Calculated properties

Compound, Symmetry, Theory, Theoretical fundamental gap including spin–orbit effects [eV]
Fe3Pt4Cu, P4/mmm, r2SCAN meta-GGA, 0.00
Sc5HfAl6, Immm, r2SCAN meta-GGA, 0.00